First-principles data

| Compound | Space group | Theory | Absorption of a small sphere in water (400 to 700 nm) [μm²/μm³] | Absorption of a small sphere in water (700 to 1350 nm) [μm²/μm³] |
|---|---|---|---|---|
| Pd₄Si | #125 | r²SCAN | 21 | 4.7 |
| Nb₄PdSe₈ | #194 | r²SCAN | 9.7 | 8.4 |
| Al₄BaZn₉ | #140 | r²SCAN | 8.8 | 2.3 |
| GeS₂Y₃ | #71 | r²SCAN | 15 | 15 |
| Ag₃AlMg₂ | #65 | r²SCAN | 10 | 5.2 |
| IrNb₂Zr | #216 | r²SCAN | 10 | 2.9 |
| Ir₃Sn₄Sr₂Zn | #115 | r²SCAN | 27 | 6.0 |
| In₃MgSn₄ | #123 | r²SCAN | 4.8 | 1.4 |
| AlMg₂Pd₂ | #15 | r²SCAN | 20 | 3.9 |
| SrCaLa2S4 | P2/m | r²SCAN+rVV10 | 12 | 33 |
| Ti3PtN | Pm-3m | r²SCAN | 14 | 4.7 |
| Zr2TiAl3 | P63/mmc | r²SCAN | 14 | 4.4 |